| Formula | Space group | System | Functional | Remark | Extinction coefficient at 193 nm |
|---|---|---|---|---|---|
| KNbO3 (potassium niobium oxide) | Pm-3m | under uniaxial strain of +1% in the [001] direction | PBEsol | doubtful: two programs disagree under PBEsol | 0.569 |
| KNiGaF6 | P312 | - | r2SCAN | doubtful: two programs disagree under PBEsol | 0.241 |